PBE predicts that O₅Ta₂ [I4/mmm] has a unit-cell volume (Z = 2) of 268.6 Å³.
GFN1-xTB (tight binding) gives Nb₂Pt₂S₆SeTe [Cm] a unit-cell volume (24 atoms) of 403.4 Å³ and a volume per atom of 16.81 Å³.
r2SCAN predicts that InGa2P2Sb [Cm] has a unit-cell volume of 597.2 Å³ and a number of formula units Z of 4.
PET-MAD-S 1.6 (machine-learned potential) gives Chevrel-phase Mo₆NaSe₈ a unit-cell volume (hexagonal axes, 45 atoms) of 964.5 Å³.
PBEsol gives chalcopyrite CuGaS₂ a unit-cell volume (Z = 4) of 292.6 Å³.
r2SCAN gives BiGa₃La₂Pd₄ [P4̄m2] a unit-cell volume (10 atoms) of 209.3 Å³.
PBEsol predicts that GaSe₄Zr₂ [P2/m] has a unit-cell volume (Z = 1) of 175.3 Å³ and a volume per atom of 25.05 Å³.
HSE06 gives Sc2S3 [Fddd] a unit-cell volume of 1706 Å³ and a number of formula units Z of 16.
r2SCAN+rVV10 predicts that FeB-type NiY has a unit-cell volume (Z = 4) of 158.7 Å³.
PBEsol predicts that As₂Nb₃P₂Ta [Cm] has a unit-cell volume of 261.2 Å³ and a number of formula units Z of 2.
MACE-MPA-0 (machine-learned potential) gives GeSi₃TaTi₃ [Pmm2] a unit-cell volume (Z = 1) of 122.0 Å³ and a volume per atom of 15.25 Å³.
PW91 gives sphalerite TeZn a unit-cell volume (8 atoms) of 234.8 Å³.
PET-OMat-S (machine-learned potential) predicts that FeNi₆Sb [Cmmm] has a unit-cell volume of 191.3 Å³ and a number of atoms in the cell of 16.
r2SCAN predicts that Sb₂ScV₂Zr [I4mm] has a unit-cell volume (12 atoms) of 233.2 Å³.
PBEsol gives B₂FeMn [I4₁md] a unit-cell volume (Z = 4) of 127.2 Å³ and a volume per atom of 7.950 Å³.
r2SCAN gives TlRhF5 [C2/c] a unit-cell volume of 480.2 Å³ and a number of formula units Z of 4.
SCAN predicts that Ba₂LaO₆Ru [C2/m] has a unit-cell volume of 311.4 Å³ and a number of atoms in the cell of 20.
PET-OMAD-S (machine-learned potential) predicts that LaNi2Si3 [P6/mmm] has a unit-cell volume (6 atoms) of 87.80 Å³ and a volume per atom of 14.63 Å³.
MACE-MPA-0 (machine-learned potential) gives B₄La₂Ni₄Rh [Fmmm] (remark: doubtful: it relaxed to a cell whose proportions differ from the given one's by over 8%) a unit-cell volume of 573.6 Å³ and a number of atoms in the cell of 44.
MACE-MPA-0 (machine-learned potential) gives Hf₂MoSi₄Ti [Pmm2] a unit-cell volume (Z = 1) of 131.0 Å³.
r2SCAN gives BCo₂Ga [Cmcm] a unit-cell volume of 160.2 Å³ and a number of formula units Z of 4.
r2SCAN+rVV10 predicts that Cs2EuCl5 [Pnma] has a unit-cell volume of 1076 Å³ and a number of formula units Z of 4.
SevenNet-l3i5 (machine-learned potential) predicts that CoIrNiSi₆ [I4mm] has a unit-cell volume (18 atoms) of 249.1 Å³.
r2SCAN+U predicts that CaLaO₆TcV [Pc] has a unit-cell volume (Z = 2) of 238.4 Å³ and a volume per atom of 11.92 Å³.